First-principles data

Within r2SCAN, Fe8Co2Ge [P-1] is found to have a site magnetic moment (max.) of 2.83 μ_B, a spontaneous magnetization of 2.23 T, an absolute value of the spin polarization at E_F of 35 % and a FM stabilisation energy against the most favourable competing order of 103 meV per magnetic atom.
Cr2SnSe5 [P-6m2] was studied in r2SCAN+rVV10, where its site magnetic moment (max.) equals 2.94 μ_B, its spontaneous magnetization equals 0.00 T and its FM stabilisation energy against the most favourable competing order equals -3 meV per magnetic atom.
Sr2NiNbO6 [I4/m] was studied in r2SCAN (remark: the magnetic order is undecided), where its site magnetic moment (max.) equals 0.92 μ_B, its spontaneous magnetization equals 0.00 T, its absolute value of the spin polarization at E_F equals 0.00 % and its FM stabilisation energy against the most favourable competing order equals -1 meV per magnetic atom.
Within r2SCAN+U, Mn2Sn3O8 [C2/m] is found to have a site magnetic moment (max.) of 4.14 μ_B, a spontaneous magnetization of 0.00 T and a FM stabilisation energy against the most favourable competing order of -1 meV per magnetic atom.
Within r2SCAN, TaCo3B2 [P21/m] (remark: the magnetic order is undecided) is found to have a site magnetic moment (max.) of 1.28 μ_B, a spontaneous magnetization of 0.00 T, an absolute value of the spin polarization at E_F of 0.00 % and a FM stabilisation energy against the most favourable competing order of -1 meV per magnetic atom.
Rh2FeIn [Fm-3m] was studied in r2SCAN, where its site magnetic moment (max.) equals 3.49 μ_B, its spontaneous magnetization equals 0.88 T, its absolute value of the spin polarization at E_F equals 62 % and its FM stabilisation energy against the most favourable competing order equals 111 meV per magnetic atom.
Within r2SCAN, Mn5AlB6 [Pmmm] is found to have a site magnetic moment (max.) of 2.61 μ_B, a spontaneous magnetization of 0.00 T, an absolute value of the spin polarization at E_F of 0.00 % and a FM stabilisation energy against the most favourable competing order of -39 meV per magnetic atom.
Within r2SCAN, Pu2Al3Ge [R-3m] is found to have a site magnetic moment (max.) of 5.17 μ_B, a spontaneous magnetization of 0.00 T, an absolute value of the spin polarization at E_F of 0.00 % and a FM stabilisation energy against the most favourable competing order of -32 meV per magnetic atom.
Al3VO6 [R-3] was studied in r2SCAN+U (remark: the magnetic order is undecided), where its site magnetic moment (max.) equals 1.47 μ_B and its spontaneous magnetization equals 0.00 T.
Within r2SCAN, Mn3FeGe3 [P2] is found to have a site magnetic moment (max.) of 3.62 μ_B, a spontaneous magnetization of 1.41 T, an absolute value of the spin polarization at E_F of 16 % and a FM stabilisation energy against the most favourable competing order of 10 meV per magnetic atom.
Sr6TiRu3VO18 [R3] was studied in r2SCAN, where its site magnetic moment (max.) equals 1.44 μ_B, its spontaneous magnetization equals 0.00 T and its FM stabilisation energy against the most favourable competing order equals -59.8 meV per magnetic atom.
Within r2SCAN+rVV10, Ag2CuPO4 [P21/c] (remark: the magnetic order is undecided) is found to have a site magnetic moment (max.) of 0.65 μ_B, a spontaneous magnetization of 0.10 T, an absolute value of the spin polarization at E_F of 86 % and a FM stabilisation energy against the most favourable competing order of 0.0 meV per magnetic atom.
ScFeSi [Pnma] was studied in r2SCAN, where its site magnetic moment (max.) equals 2.43 μ_B, its spontaneous magnetization equals 0.00 T, its absolute value of the spin polarization at E_F equals 0.00 % and its FM stabilisation energy against the most favourable competing order equals -38.1 meV per magnetic atom.
NiCr2ZrO6 [Pc] was studied in r2SCAN+U, where its site magnetic moment (max.) equals 2.42 μ_B, its spontaneous magnetization equals 0.46 T and its FM stabilisation energy against the most favourable competing order equals -37 meV per magnetic atom.
As measured, NiSeO3 (Pnma) has an ordered moment of 2.11 μB (perovskite, for Ni, 2.3 K, neutron powder diffraction). NiSeO3 [Pnma] was studied in r2SCAN+rVV10, where its site magnetic moment (max.) equals 1.64 μ_B, its spontaneous magnetization equals 0.00 T and its FM stabilisation energy against the most favourable competing order equals -35.2 meV per magnetic atom.
Li2MnSiS4 [I-4] was studied in HSE06, where its site magnetic moment (max.) equals 4.32 μ_B, its spontaneous magnetization equals 0.00 T and its FM stabilisation energy against the most favourable competing order equals -3 meV per magnetic atom.
Within r2SCAN+rVV10, BaWC2 [P1] (remark: the magnetic order is undecided) is found to have a site magnetic moment (max.) of 0.06 μ_B, a spontaneous magnetization of 0.01 T and an absolute value of the spin polarization at E_F of 5 %.
TiCoSi [F-43m] was studied in r2SCAN, where its site magnetic moment (max.) equals 0.37 μ_B, its spontaneous magnetization equals 0.27 T, its absolute value of the spin polarization at E_F equals 98 % and its FM stabilisation energy against the most favourable competing order equals 15 meV per magnetic atom.
In the lab, MnO (Fm-3m) shows an ordered moment of 4.58 μB (for Mn). Within r2SCAN+U, MnO [Pca21] is found to have a site magnetic moment (max.) of 4.02 μ_B, a spontaneous magnetization of 0.00 T and a FM stabilisation energy against the most favourable competing order of -133 meV per magnetic atom.
Within r2SCAN, SrIr2 [Fd-3m] is found to have a site magnetic moment (max.) of 0.26 μ_B, a spontaneous magnetization of 0.10 T, an absolute value of the spin polarization at E_F of 4 % and a FM stabilisation energy against the most favourable competing order of 6 meV per magnetic atom.
Li14Rh3Be2H11 [I4mm] was studied in r2SCAN (remark: the magnetic order is undecided), where its site magnetic moment (max.) equals 0.06 μ_B, its spontaneous magnetization equals 0.01 T, its absolute value of the spin polarization at E_F equals 4 % and its FM stabilisation energy against the most favourable competing order equals 1 meV per magnetic atom.
Ho2V2O7 pyrochlore was studied in r2SCAN+U+rVV10 (remark: 4f moments left out), where its site magnetic moment (max.) equals 0.84 μ_B, its spontaneous magnetization equals 0.19 T and its FM stabilisation energy against the most favourable competing order equals 6 meV per magnetic atom.
RhVOF4 [Cc] was studied in r2SCAN+U (remark: the magnetic order is undecided), where its site magnetic moment (max.) equals 1.54 μ_B, its spontaneous magnetization equals 0.29 T, its absolute value of the spin polarization at E_F equals 64 % and its FM stabilisation energy against the most favourable competing order equals 0.0 meV per magnetic atom.
Within r2SCAN, γ′-Ni4N (remark: the magnetic order is undecided) is found to have a site magnetic moment (max.) of 1.00 μ_B, a spontaneous magnetization of 0.19 T, an absolute value of the spin polarization at E_F of 42 % and a FM stabilisation energy against the most favourable competing order of -21 meV per magnetic atom.